First-principles data

| Crystal | Space group | Theory | Result |
|---|---|---|---|
| Ge$_7$SeTe$_6$ | R3, No. 146 | r2SCAN meta-GGA | conventional cell volume (hexagonal axes, 42 atoms) 1152 Å³ |
| InGe | P2$_1$/m, No. 11 | r2SCAN meta-GGA | unit-cell volume 2016 Å³; number of atoms in the cell 80 |